Calculated properties

r²SCAN+rVV10 gives orthorhombic Bi (bismuth) (space group Cmmm) a states at Fermi level with spin-orbit coupling of 0.50 per eV per atom.
DFT-r2SCAN predicts that tetragonal Ga₃Ir₄Ca₂Ge (space group P-4m2) has a states at Fermi level with spin-orbit coupling of 0.39 per eV per atom.
DFT-r2SCAN predicts that orthorhombic HfSc₂S₄ (space group Cmmm) has a states at Fermi level with spin-orbit coupling of 0.41 per eV per atom and a cohesive energy with spin-orbit coupling of 5.73 eV/atom.
DFT-r2SCAN predicts that orthorhombic V₃TaC (space group Pnma) has a states at Fermi level with spin-orbit coupling of 0.55 per eV per atom and a cohesive energy with spin-orbit coupling of 6.17 eV/atom.